Computed values

Task: estimate the r2SCAN meta-GGA result for ZnTe (F-43m).
Answer: lattice thermal conductivity along a at 300 K by the Boltzmann equation in r2SCAN 18.97 W/(m K), lattice thermal conductivity along b at 300 K by the Boltzmann equation in r2SCAN 18.97 W/(m K), lattice thermal conductivity along c at 300 K by the Boltzmann equation in r2SCAN 18.97 W/(m K), free path beyond which half of the heat is carried at 300 K by the Boltzmann equation in r2SCAN 459.8 nm, mean lattice thermal conductivity with one isotope of each element at 300 K by the Boltzmann equation in r2SCAN 19.78 W/(m K) and share of the heat-carrying phonons' scattering that is by four-phonon collisions at 300 K by the Boltzmann equation in r2SCAN 23.0 %
In experiments on it, the thermal conductivity is 0.18 W/(cm K) (300 K, lattice part) and the thermal conductivity is 0.18 W/(cm K) (cubic, 300 K).

Task: estimate the r²SCAN+D4 result for Sb2AsSe2 (C2/m).
Answer: lattice thermal conductivity along a at 300 K by the Boltzmann equation in r2SCAN 0.74 W/(m K), lattice thermal conductivity along b at 300 K by the Boltzmann equation in r2SCAN 3.51 W/(m K), lattice thermal conductivity along c at 300 K by the Boltzmann equation in r2SCAN 0.98 W/(m K), share of the heat-carrying phonons' scattering that is by four-phonon collisions at 300 K by the Boltzmann equation in r2SCAN 14.7 %, free path beyond which half of the heat is carried at 300 K by the Boltzmann equation in r2SCAN 20.8 nm and mean lattice thermal conductivity with one isotope of each element at 300 K by the Boltzmann equation in r2SCAN 1.80 W/(m K)

Q: What does r²SCAN+rVV10 give for Sr2CdAs2 (Cmc2_1)?
A: The lattice thermal conductivity along a at 300 K by the Boltzmann equation in r2SCAN is 2.64 W/(m K), the lattice thermal conductivity along b at 300 K by the Boltzmann equation in r2SCAN is 1.46 W/(m K), the lattice thermal conductivity along c at 300 K by the Boltzmann equation in r2SCAN is 1.87 W/(m K), the free path beyond which half of the heat is carried at 300 K by the Boltzmann equation in r2SCAN is 32.5 nm, the mean lattice thermal conductivity with one isotope of each element at 300 K by the Boltzmann equation in r2SCAN is 2.00 W/(m K) and the share of the heat-carrying phonons' scattering that is by four-phonon collisions at 300 K by the Boltzmann equation in r2SCAN is 5.0 %.

Task: estimate the r2SCAN meta-GGA result for ZnAlAsSe (R3m).
Answer: lattice thermal conductivity along a at 300 K by the Boltzmann equation in r2SCAN 19.28 W/(m K), lattice thermal conductivity along b at 300 K by the Boltzmann equation in r2SCAN 19.28 W/(m K), lattice thermal conductivity along c at 300 K by the Boltzmann equation in r2SCAN 15.95 W/(m K), free path beyond which half of the heat is carried at 300 K by the Boltzmann equation in r2SCAN 93.7 nm, mean lattice thermal conductivity with one isotope of each element at 300 K by the Boltzmann equation in r2SCAN 18.99 W/(m K) and share of the heat-carrying phonons' scattering that is by four-phonon collisions at 300 K by the Boltzmann equation in r2SCAN 11.3 %

Task: estimate the r2SCAN meta-GGA result for La3InO6 (Cmc2_1).
Answer: lattice thermal conductivity along a at 300 K by the Boltzmann equation in r2SCAN 3.00 W/(m K), lattice thermal conductivity along b at 300 K by the Boltzmann equation in r2SCAN 2.64 W/(m K), lattice thermal conductivity along c at 300 K by the Boltzmann equation in r2SCAN 3.87 W/(m K), free path beyond which half of the heat is carried at 300 K by the Boltzmann equation in r2SCAN 43.6 nm, mean lattice thermal conductivity with one isotope of each element at 300 K by the Boltzmann equation in r2SCAN 3.17 W/(m K) and share of the heat-carrying phonons' scattering that is by four-phonon collisions at 300 K by the Boltzmann equation in r2SCAN 7.0 %

Q: What does r2SCAN meta-GGA give for Cu2GaBS4 (I-4)?
A: The lattice thermal conductivity along a at 300 K by the Boltzmann equation in r2SCAN is 6.73 W/(m K), the lattice thermal conductivity along b at 300 K by the Boltzmann equation in r2SCAN is 6.73 W/(m K), the lattice thermal conductivity along c at 300 K by the Boltzmann equation in r2SCAN is 7.14 W/(m K), the free path beyond which half of the heat is carried at 300 K by the Boltzmann equation in r2SCAN is 122.4 nm, the mean lattice thermal conductivity with one isotope of each element at 300 K by the Boltzmann equation in r2SCAN is 6.95 W/(m K) and the share of the heat-carrying phonons' scattering that is by four-phonon collisions at 300 K by the Boltzmann equation in r2SCAN is 9.5 %.

Task: estimate the r2SCAN meta-GGA result for Mg2SnGeP4 (I-4).
Answer: lattice thermal conductivity along a at 300 K by the Boltzmann equation in r2SCAN 17.74 W/(m K), lattice thermal conductivity along b at 300 K by the Boltzmann equation in r2SCAN 17.74 W/(m K), lattice thermal conductivity along c at 300 K by the Boltzmann equation in r2SCAN 19.37 W/(m K), free path beyond which half of the heat is carried at 300 K by the Boltzmann equation in r2SCAN 214.0 nm, mean lattice thermal conductivity with one isotope of each element at 300 K by the Boltzmann equation in r2SCAN 19.32 W/(m K) and share of the heat-carrying phonons' scattering that is by four-phonon collisions at 300 K by the Boltzmann equation in r2SCAN 6.3 %